Calculated properties

monoclinic Mg3ZnGa3 (C2/m) / r2SCAN / energy above hull 26 meV/atom / cohesive energy 2.30 eV/atom / states at Fermi level 0.28 per eV per atom / unenhanced Sommerfeld coefficient 4.62 mJ/(mol K²) / density 4.36 g/cm³